Computed values

Sc2CoAu (P4/mmm)
functional: r²SCAN
wavelength of the reflectance dip: 560 nm
reflectance at the dip: 37 %

SrCoGa (P4/nmm)
functional: r²SCAN+rVV10
wavelength of the reflectance dip: 460 nm
reflectance at the dip: 42 %

LaPdSb (P63/mmc)
functional: r²SCAN+rVV10
wavelength of the reflectance dip: 530 nm
reflectance at the dip: 40 %

Mg2Zn3Al2 (C2/m)
functional: r²SCAN
wavelength of the reflectance dip: 660 nm
reflectance at the dip: 78 %

SrCu4Si2 (I4/mcm)
functional: r²SCAN
wavelength of the reflectance dip: 550 nm
reflectance at the dip: 39 %

Zr6RhAl2 (P-62m)
functional: r²SCAN
wavelength of the reflectance dip: 520 nm
reflectance at the dip: 52 %

CaY4Au5 (P4/mmm)
functional: r²SCAN
wavelength of the reflectance dip: 460 nm
reflectance at the dip: 28 %

Sc4Rh2In5 (P2/m)
functional: r²SCAN
wavelength of the reflectance dip: 410 nm
reflectance at the dip: 47 %

TiAuIn (P63/mmc)
functional: r²SCAN
wavelength of the reflectance dip: 540 nm
reflectance at the dip: 43 %

AlB2-type CaSi2 (P6/mmm)
functional: r²SCAN
wavelength of the reflectance dip: 460 nm
reflectance at the dip: 21 %

MgNbRh2 (I4/mmm)
functional: r²SCAN
wavelength of the reflectance dip: 520 nm
reflectance at the dip: 49 %

Y2NiGa3 (P3m1)
functional: r²SCAN
wavelength of the reflectance dip: 720 nm
reflectance at the dip: 49 %